First-principles data

* Ti4Mo (P21/m): DFT (PBEsol) unit-cell volume 160.9 Å³, number of atoms in the cell 10